First-principles data

| formula | symmetry | method | remark | result |
|---|---|---|---|---|
| Al5GaPN2Sb3 | Cm | SevenNet-0 (machine-learned potential) | - | unit cell volume 487.8 Å³; number of atoms in the cell 24 |
| lanthanum diselenide (LaSe2) | P21/c | hybrid DFT (HSE06) | - | unit cell volume (Z = 4) 312.6 Å³; volume per atom 26.05 Å³ |
| HfZr2B2 | C2/m | HSE12s | - | unit cell volume 168.8 Å³; number of atoms in the cell 10 |
| In2BiSbS2 | Cm | SevenNet-0+D3(BJ) (machine-learned potential) | - | unit cell volume (Z = 2) 328.1 Å³ |
| KBi2CuS4 | Cmc21 | DFT (PBE) | - | unit cell volume 818.6 Å³; number of formula units Z 4 |
| Rb5H4Cl | I4/mmm | PET-OMat-S (machine-learned potential) | - | unit cell volume 698.6 Å³; number of formula units Z 2 |
| Hg3Li | P63/mmc | DFT (PBE) | - | unit cell volume 180.3 Å³; number of atoms in the cell 8 |
| PtTi8Ge16O47 | P1 | hybrid DFT (HSE06) | - | unit cell volume (72 atoms) 932.4 Å³; volume per atom 12.95 Å³ |
| MnBi2Se4 | C2/m | DFT (PBEsol) | - | unit cell volume 712.9 Å³; number of formula units Z 4 |
| Li3Hf4Ni4In3Sn | R3m | hybrid DFT (HSE06) | - | unit cell volume (hexagonal axes) 725.4 Å³; number of formula units Z 3; volume per atom 16.12 Å³ |
| hexagonal Sc3In | P63/mmc | PBE0 | - | unit cell volume (8 atoms) 185.1 Å³; volume per atom 23.14 Å³ |
| Bi2SbTe | R-3m | DFT-LDA | doubtful: it relaxed to a cell whose proportions differ from the given one's by over 8% | unit cell volume (hexagonal axes, Z = 3) 377.4 Å³ |